First-principles data

Na12Si3N8 (C2) was studied in DFT (r2SCAN), where its volumetric mass density equals 2.46 g/cc, its signed distance to the hull of all other phases (positive above) equals 101 meV/atom and its cohesive energy of the solid equals 3.26 eV/atom.

Within DFT (r2SCAN), NbIrSn (F-43m) is found to have an E_f of -0.65 eV/atom.

ScTaO4 (P2_1/c) (absolute temperature 300 K) was studied in DFT (r2SCAN), where its lattice contribution to the thermal conductivity along a within one grain of size 100 nm equals 5.2 W m-1 K-1, its b-axis κ_ph within one 100 nm crystallite equals 6.2 W m-1 K-1 and its c-axis κ_ph within one 100 nm crystallite equals 8.3 W m-1 K-1.

Within r²SCAN+rVV10 and r²SCAN, BN (Fmm2) is found to have an average LO phonon energy of 179 meV.

RbGd2CuSe4 (Cmcm) was studied in r²SCAN+rVV10, where its calculated band-gap energy equals 1.08 eV.

Rb4AsBr (C2/c) was studied in r²SCAN+rVV10, where its E_f equals -0.90 eV/atom.

Within DFT (r2SCAN), ScTiAu6 (Pmm2) is found to have an average Bader charge of Sc of 1.73 e, an average Bader charge of Ti of 1.60 e and an average Bader charge of Au of -0.55 e.

Na2UF6 (P321) was studied in r²SCAN+U, where its magnitude of the spin contribution to the uranium magnetic moment in the presence of SOC equals 1.57 μ_B.